DFT results

Formula  Space group  Functional  Remark  Result
Cs2Cm2O5  Pbam  r2SCAN  -  largest atomic moment 5.67 μB; magnetisation 0.76 T; size of the spin polarisation at Fermi level 100 %; lead of parallel spins over the best other order 5 meV per magnetic atom
rhombohedral ordered Ca3Zr3.5Ti0.5B7O21  R-3, #148  r2SCAN  the magnetic order is undecided  largest atomic moment 1.44 μB; magnetisation 0.03 T; lead of parallel spins over the best other order 0.0 meV per magnetic atom
triclinic GdLuY2RuBr5  P1, #1  r2SCAN  the magnetic order is undecided  largest atomic moment 7.02 μB; magnetisation 0.00 T; lead of parallel spins over the best other order -4 meV per magnetic atom
monoclinic VPdGe2  P2_1/m, #11  r2SCAN  -  largest atomic moment 1.60 μB; magnetisation 0.00 T; size of the spin polarisation at Fermi level 0.00 %; lead of parallel spins over the best other order -116 meV per magnetic atom
orthorhombic chromium arsenate  Pnma, #62  r2SCAN  -  largest atomic moment 2.37 μB; magnetisation 0.00 T; lead of parallel spins over the best other order -1 meV per magnetic atom
orthorhombic SrLaTiMoO6  Pmmm, #47  r2SCAN  -  largest atomic moment 1.12 μB; magnetisation 0.00 T; lead of parallel spins over the best other order -318 meV per magnetic atom
cubic Tl4Cu3CdF12  Im-3, #204  r2SCAN  -  largest atomic moment 0.76 μB; magnetisation 0.12 T; lead of parallel spins over the best other order 3 meV per magnetic atom
orthorhombic MnFeGa  Pnma, #62  r2SCAN  -  largest atomic moment 3.39 μB; magnetisation 1.69 T; size of the spin polarisation at Fermi level 26 %; lead of parallel spins over the best other order 95 meV per magnetic atom